First-principles data

According to vdW-DF3-opt1, TiCu2Al (space group P4/mmm, #123) has a volume of the unit cell of 53.99 Å³ and a number of formula units Z of 1.
At the vdW-DF3-opt2 level, KIrCdH6 (space group F-43m, #216) shows a unit cell volume (Z = 4) of 379.8 Å³.
At the r²SCAN level, Th2N2BrCl (space group P4mm, #99) shows a cell volume of 123.9 Å³ and a number of formula units Z of 1.
According to HSE, KAu5S4 (space group I4/m, #87) has a unit cell volume of 582.0 Å³ and a number of atoms in the cell of 20.
At the PET-OMat-S (machine-learned potential) level, ZnCdW2Se8 (space group P2, #3) shows a unit cell volume of 277.5 Å³ and a number of formula units Z of 1.
According to GGA-PBEsol, ZnSe (space group R3m) has a cell volume V (hexagonal axes, Z = 15) of 670.8 Å³.
According to EAM (force field), NiCu10Al3 (space group P3m1) has a volume of the unit cell of 178.2 Å³, a number of atoms in the cell of 14 and a volume per atom of 12.73 Å³.
According to PET-MAD-S 1.6 (machine-learned potential), LiAuAl2S4 (space group I-4) has a unit cell volume (16 atoms) of 325.7 Å³.
At the r²SCAN level, Sc5In2 (space group R-3m, #166) shows a cell volume (hexagonal axes, Z = 3) of 487.8 Å³.
At the HSE level, Sc5Co4Si (space group P4/mmm, #123) shows a conventional cell volume (Z = 1) of 167.6 Å³ and a volume per atom of 16.76 Å³.
At the LDA level, CdCuO2 (space group P3m1, #156) shows a cell volume of 51.62 Å³, a number of formula units Z of 1 and a volume per atom of 12.90 Å³.
According to GGA-PBEsol, rock-salt InAs has a unit cell volume (Z = 4) of 180.9 Å³.
According to r²SCAN, Hf6Zr3O (space group Cmc21, #36) has a cell volume V (40 atoms) of 827.6 Å³.
At the r²SCAN level, Sc2HfN (space group P63/mmc, #194) shows a cell volume of 283.4 Å³, a number of formula units Z of 4 and a volume per atom of 17.71 Å³.
According to r²SCAN, CsRb2MgF5 (space group Immm, #71) has a unit-cell volume (Z = 2) of 334.4 Å³.
According to r²SCAN, PaPt2B2C (space group I4/mmm, #139) has a unit cell volume of 153.2 Å³ and a number of atoms in the cell of 12.
At the revPBE0 level, YGaCl6 (space group Fm-3m, #225) shows a volume of the conventional unit cell (Z = 4) of 1011 Å³.
At the PBE+D3(BJ) level, W3MoS5Se3 (space group Cm, #8) shows a cell volume V of 439.2 Å³, a number of atoms in the cell of 24 and a volume per atom of 18.30 Å³.
According to MACE-MPA-0 (machine-learned potential), WCo3PtNi3 (space group P-4m2, #115) has a unit-cell volume of 95.98 Å³, a number of atoms in the cell of 8 and a volume per atom of 12.00 Å³.
According to PET-OMat-S (machine-learned potential), VSn2 (space group Fddd, #70) has a cell volume V (48 atoms) of 983.3 Å³ and a volume per atom of 20.49 Å³.
According to PET-MAD-S 1.6 (machine-learned potential), Ta3VO10 (space group Pm, #6) has a cell volume V (Z = 1) of 187.1 Å³.
According to r²SCAN+rVV10, Ba2Au4SnSb3 (space group P-4m2, #115) has a unit cell volume of 262.0 Å³ and a number of atoms in the cell of 10.
According to PET-MAD-S 1.6 (machine-learned potential), TiWN (space group P4/nmm) has a unit cell volume (6 atoms) of 71.76 Å³ and a volume per atom of 11.96 Å³.
According to vdW-DF-cx, GeCoSi (space group F-43m) has a cell volume of 167.3 Å³ and a number of atoms in the cell of 12.
According to PET-OMat-S (machine-learned potential), CsAgCl2 (space group P-3m1) has a unit cell volume (4 atoms) of 123.1 Å³.
According to r²SCAN, Ca2Ir5InB2 (space group P4/mbm) has a unit-cell volume (Z = 2) of 295.2 Å³.
At the r²SCAN level, Hg3SnSeTe3 (space group P4/mmm, #123) shows a conventional cell volume of 224.7 Å³ and a number of atoms in the cell of 8.
At the LDA level, RuCo2NiSi8 (space group P4/mmm, #123) shows a cell volume V of 156.0 Å³ and a number of atoms in the cell of 12.
At the BEEF-vdW level, Sc2InAlN4 (space group C2/m, #12) shows a volume of the unit cell of 179.3 Å³ and a number of formula units Z of 2.
At the r²SCAN level, Pd5GeBi (space group P4/mmm, #123) shows a conventional cell volume of 117.8 Å³ and a number of formula units Z of 1.
At the PET-OMat-S (machine-learned potential) level, ScCo2Sn (space group Fm-3m) shows a volume of the conventional unit cell (16 atoms) of 239.5 Å³.
At the GGA-PBE level, TlInBi2 (space group P4/mmm, #123) shows a unit cell volume (Z = 1) of 125.4 Å³.